Calculated properties

the Bethe-Salpeter equation for an X-ray absorption spectrum (on r2SCAN's bands) gives fluorite CdF₂ (Fm3̄m) a F K-edge XANES first-peak cross section (BSE) of 1.40 Mb.